Computed values

crystal; space group; method; result
Ga2AgLi; Fm-3m; r²SCAN; "cell volume V 256.8 Å³; number of atoms in the cell 16; volume per atom 16.05 Å³"
Ti3PbSr2O9; P4/mmm; r²SCAN; "volume of the unit cell 181.0 Å³; number of atoms in the cell 15; volume per atom 12.07 Å³"
PbSnTe2; P4/mmm; optB88-vdW; "unit cell volume 141.6 Å³; number of atoms in the cell 4; volume per atom 35.41 Å³"
Al7RhLa2; P-4m2; r²SCAN; volume of the unit cell (10 atoms) 204.1 Å³